| formula | symmetry | case | method | remark | result |
|---|---|---|---|---|---|
| PtMo2S3Se3 | P3m1 | - | r2SCAN+rVV10 | - | lowest zone-center optical phonon frequency (negative if imaginary) 23.75 1/cm |
| intermetallic HfPt2Ga | P63/mmc | - | r²SCAN | - | lowest zone-center optical phonon frequency (negative if imaginary) 61.84 1/cm |
| Lu2TaBiO8 (lutetium tantalum bismuth oxide) | C2 | - | GGA-PBEsol | - | lowest zone-center optical phonon frequency (negative if imaginary) 83.98 1/cm; average high-frequency dielectric constant 5.836; n_avg (long-wavelength limit, mean over directions) 2.416 |
| GaAl2N3 (gallium aluminum nitride) | P3m1 | - | r²SCAN | - | lowest zone-center optical phonon frequency (negative if imaginary) 154.4 1/cm; κl,avg (300 K) 141.3 W/m·K; 300 K lattice thermal conductivity (LTC) transverse to the c axis 169.4 W/m·K; c-axis lattice thermal conductivity at 300 K 84.93 W/m·K; isotopically pure lattice thermal conductivity κ_pure at 300 K, averaged over x, y and z 149.7 W/m·K |
| intermetallic Ta3Rh5 | Cmmm | (001) plane strained biaxially by -0.8% | MACE-MPA-0 (machine-learned potential) | - | lowest zone-center optical phonon frequency (negative if imaginary) 78.83 1/cm |
| CuNbO3 (copper niobium oxide) | C2/m | - | GGA-PBEsol | - | lowest zone-center optical phonon frequency (negative if imaginary) 35.94 1/cm |
| intermetallic Ti2Rh | I4/mmm | biaxially strained by -3.6% in the (001) plane, cell otherwise fixed | HSE06 | - | lowest zone-center optical phonon frequency (negative if imaginary) 202.5 1/cm |
| double perovskite NaLa2TaO6 | - | biaxially strained by -2.4% in the (010) plane, cell otherwise fixed | GGA-PBEsol | - | lowest zone-center optical phonon frequency (negative if imaginary) 66.31 1/cm; average high-frequency dielectric constant 4.637; n_avg (long-wavelength limit, mean over directions) 2.153 |
| CuSn2GaO4 (copper tin gallium oxide) | C2/m | uniaxial strain ∥ [001]: +3% | HSE12s | - | lowest zone-center optical phonon frequency (negative if imaginary) 77.97 1/cm |
| ZrNbSn | I4/mmm | - | r²SCAN | - | lowest zone-center optical phonon frequency (negative if imaginary) 87.18 1/cm |
| intermetallic Co3CuAl4 | P2/m | - | PET-OMat-S (machine-learned potential) | - | lowest zone-center optical phonon frequency (negative if imaginary) 101.1 1/cm |
| Cd2Be4S3Se3 | P3m1 | - | GGA-PBEsol | - | lowest zone-center optical phonon frequency (negative if imaginary) 34.10 1/cm |
| 3R-molybdenum disulfide | - | uniaxial strain ∥ [11-20]: +3% | r2SCAN+D3(BJ) | - | lowest zone-center optical phonon frequency (negative if imaginary) 283.7 1/cm |
| intermetallic MoNi2 | Fd-3m | - | HSEsol | doubtful: a missing or small moment may come from starting with too little spin, or none | lowest zone-center optical phonon frequency (negative if imaginary) 148.6 1/cm |
| intermetallic NbWMo2 | P4/mmm | - | MACE-MPA-0 (machine-learned potential) | - | lowest zone-center optical phonon frequency (negative if imaginary) 145.0 1/cm |
| Zn2PN3 | Cmc21 | - | r²SCAN | - | lowest zone-center optical phonon frequency (negative if imaginary) 130.8 1/cm; average high-frequency dielectric constant 5.020; n_avg (long-wavelength limit, mean over directions) 2.241 |